DFT results

As2 Sb4 Te3 (space group P3m1, No. 156)
functional: r2SCAN+rVV10
unit cell volume: 263.5 Å³
number of atoms in the cell: 9

WS₂ (tungsten sulfide) (space group Fd3̄m, No. 227)
functional: GGA-PBE
unit cell volume: 852.2 Å³
number of formula units Z: 16

Sr-Ag-Bi compound SrAgBi (space group P6₃mc, No. 186)
functional: DFT-LDA
unit cell volume (6 atoms): 162.4 Å³

Zr-Pd-Hg compound ZrPdHg₂ (space group P4/mmm, No. 123)
functional: MS-PBEl
unit cell volume: 78.47 Å³
number of atoms in the cell: 4
volume per atom: 19.62 Å³

Ni-Pd-In compound Ni₃PdIn₈ (space group Pm3̄m, No. 221)
functional: MACE-MPA-0 (machine-learned potential)
unit cell volume: 250.8 Å³
number of formula units Z: 1
volume per atom: 20.90 Å³

TaSnS₄ (tantalum tin sulfide) (space group P2/m, No. 10)
functional: rev-vdW-DF2
unit cell volume (6 atoms): 132.4 Å³
volume per atom: 22.07 Å³

MgHfO₃ (magnesium hafnium oxide) (space group R3c, No. 161)
functional: r²SCAN
unit cell volume (hexagonal axes, Z = 6): 339.3 Å³
volume per atom: 11.31 Å³

ScMnF₅ (scandium manganese fluoride) (space group C2/c, No. 15)
functional: HSE
unit cell volume (28 atoms): 403.4 Å³

AlBPSb (space group R3m)
functional: GGA-PBE
unit cell volume (hexagonal axes): 238.1 Å³
number of atoms in the cell: 12

Zn2Si2Bi3Sb (space group C2)
functional: SevenNet-l3i5 (machine-learned potential)
unit cell volume (Z = 2): 501.3 Å³

SrCa₂Hf₂O₇ (strontium calcium hafnium oxide) (space group Cmc2₁, No. 36)
functional: HSE
unit cell volume: 659.5 Å³
number of atoms in the cell: 48

Rb₂NaCe₃S₆ (rubidium sodium cerium sulfide) (space group C2/m, No. 12)
functional: GGA-PBEsol
unit cell volume: 654.0 Å³
number of atoms in the cell: 24

ordered Mg₀.₅Zn₀.₅Se (space group R3m, No. 160)
functional: SevenNet-0 (machine-learned potential)
unit cell volume (hexagonal axes, 12 atoms): 303.3 Å³

wurtzite AlN (space group P63mc)
functional: PBE+D3(BJ)
unit cell volume (4 atoms): 41.63 Å³
volume per atom: 10.41 Å³

CeAu2Ge2 (space group Fmmm)
functional: GGA-PBEsol
unit cell volume: 398.5 Å³
number of formula units Z: 4

CaTiVCoCu (space group Imma)
functional: r²SCAN
unit cell volume: 1456 Å³
number of atoms in the cell: 80
volume per atom: 18.20 Å³

Be2 S3 Se1 Zn2 (space group P3m1, No. 156)
functional: DFT-LDA
unit cell volume: 134.9 Å³
number of formula units Z: 1

Ba4 Se3 Si2 Te5 (space group P1, No. 1)
functional: r2SCAN+rVV10
unit cell volume: 481.5 Å³
number of formula units Z: 1

Mg-Ce-Pt-Cu compound Mg₄Ce₂PtCu (space group Amm2, No. 38)
functional: GGA-PBEsol
unit cell volume (16 atoms): 346.8 Å³

Ge1 Se2 (space group I4̄2d, No. 122)
functional: PET-OMat-S (machine-learned potential)
unit cell volume (Z = 4): 359.4 Å³

Br1 Ga2 I1 (space group C2/m, No. 12)
functional: HSE06+D3
unit cell volume: 572.6 Å³
number of formula units Z: 4

As32 Be16 Ge8 Rh1 Sn7 (space group P4̄, No. 81)
functional: r²SCAN
unit cell volume: 1331 Å³
number of atoms in the cell: 64
volume per atom: 20.79 Å³

Pb4 S1 Se4 Zn1 (space group R3m, No. 160)
functional: r²SCAN
unit cell volume (hexagonal axes): 1019 Å³
number of formula units Z: 3

N4 Si1 Sn2 (space group P2₁/m, No. 11)
functional: r²SCAN
unit cell volume: 201.6 Å³
number of formula units Z: 2

TlLu3V4O16 (space group P-4m2)
functional: r²SCAN
unit cell volume: 308.9 Å³
number of formula units Z: 1

Mo-Pt-Ni compound MoPtNi (space group Imm2, No. 44)
functional: PET-OMat-S (machine-learned potential)
unit cell volume: 83.48 Å³
number of formula units Z: 2
volume per atom: 13.91 Å³

ZrTaN2 (space group P63/mmc)
functional: r²SCAN
unit cell volume (8 atoms): 89.92 Å³

GdPtAl₄Ge₂ (gadolinium platinum aluminum germanide) (space group R3̄m, No. 166)
functional: GGA-PBEsol
unit cell volume (hexagonal axes): 463.3 Å³
number of formula units Z: 3

Fe-Co-Pd-Ni compound FeCoPdNi (space group Pmmm, No. 47)
functional: GGA-PBEsol
unit cell volume: 47.22 Å³
number of formula units Z: 1

CrVO4-type GaPO₄
functional: r²SCAN
unit cell volume (Z = 4): 247.2 Å³

ordered W₀.₅Mo₀.₅Ge₀.₅Si₁.₅ (space group P4mm, No. 99)
functional: GGA-PBE
unit cell volume: 84.50 Å³
number of atoms in the cell: 6
volume per atom: 14.08 Å³

O3 Si1 Sr1 (space group C2/c, No. 15)
functional: r²SCAN
unit cell volume: 552.4 Å³
number of atoms in the cell: 40